Computed values

EuZn2Si2 (space group I4/mmm) | DFT-r2SCAN | shear modulus 47 GPa
MgAl2Ge2N4 (space group P-3m1) | r²SCAN+rVV10 | shear modulus 56.2 GPa | Young's modulus 134 GPa
RbCaCl3 (space group Pm-3m) | DFT-r2SCAN | shear modulus 15 GPa | Young's modulus 37 GPa
HfCuSn (space group P63/mmc) | DFT-r2SCAN | shear modulus 54 GPa | Young's modulus 139 GPa
EuNiGe (space group P21/c) | DFT-r2SCAN | shear modulus 28 GPa | Young's modulus 74 GPa
BeAl2C2 (space group R-3m) | DFT-r2SCAN | shear modulus 132 GPa | Young's modulus 318 GPa
NaCrTiO4 (space group P2/m) | DFT-r2SCAN | shear modulus 55 GPa | Young's modulus 137 GPa
Ni2Be9B (space group R3m) | DFT-r2SCAN | shear modulus 174 GPa | Young's modulus 384 GPa
Ti2Fe3Si (space group P63/mmc) | DFT-r2SCAN | shear modulus 112 GPa | Young's modulus 274 GPa
EuPdPt (space group Imma) | DFT-r2SCAN | shear modulus 49 GPa | Young's modulus 129 GPa
B2O3 (space group P21/m) | r²SCAN+rVV10 | shear modulus 30 GPa | Young's modulus 71.3 GPa; vs experiment: B2O3 (amorphous): shear modulus 6.8 GPa (glass, listed for glass transition range); B2O3 (amorphous, glass): Young's modulus 17.4 GPa (ultrasonic)
HgBr2 (space group Cmc21) | r²SCAN+rVV10 | shear modulus 6 GPa | Young's modulus 15 GPa
La2AuNBr2 (space group Ibam) | DFT-r2SCAN | shear modulus 16 GPa | Young's modulus 43 GPa
Be2UO5 (space group R-3m) | r²SCAN+rVV10 | shear modulus 76 GPa | Young's modulus 176 GPa
Tl4Ba3Se5 (space group R-3m) | r²SCAN+rVV10 | shear modulus 12 GPa | Young's modulus 31 GPa
LuOsIrB2 (space group C2/c) | DFT-r2SCAN | shear modulus 47 GPa | Young's modulus 132 GPa
YbZrOs4 (space group P-3m1) | DFT-r2SCAN | shear modulus 64 GPa | Young's modulus 178 GPa
CoNi (space group P63/mmc) | DFT-r2SCAN | shear modulus 95 GPa; vs experiment: CoNi (fcc, Fm-3m): shear modulus 69.6 GPa
NiPtSi (space group P-62m) | DFT-r2SCAN | shear modulus 68 GPa | Young's modulus 186 GPa
Os4PbB4 (space group P42/n) | DFT-PBE | shear modulus 95 GPa | Young's modulus 251 GPa
Sc3ReAu2 (space group P-3m1) | DFT-r2SCAN | shear modulus 42 GPa | Young's modulus 113 GPa
VNi3Al2 (space group P-3m1) | DFT-PBE | shear modulus 70 GPa | Young's modulus 185 GPa
ZrO2 (space group Pbcn) | DFT-PBE | shear modulus 66 GPa | Young's modulus 173 GPa; vs experiment: ZrO2 (monoclinic, P21/c): shear modulus 96 GPa (polycrystal, 298 K); ZrO2 (phase not stated): Young's modulus 210 GPa (approximate)
Tl2BaSnTe4 (space group I-42m) | r²SCAN+rVV10 | shear modulus 8 GPa | Young's modulus 22 GPa